Simulation summary

Within r2SCAN+rVV10, harmonic, at constant volume, MgSi$_{2}$B$_{2}$O$_{8}$ (P$\bar{1}$, #2) is found to have a r2SCAN harmonic phonon heat capacity at 298 K of 181 J/(mol K). Within r2SCAN+U, CoPtO4 (P21/c) is found to have an energy above the convex hull of 42 meV atom⁻¹, a density of states at the Fermi level of 0.36 per eV per atom, a γ$_{band}$ of 5.10 mJ/(mol K²), a D$_{calc}$ of 9.01 g/cm³ and a spin-orbit-corrected formation energy per atom of -0.846 eV atom⁻¹.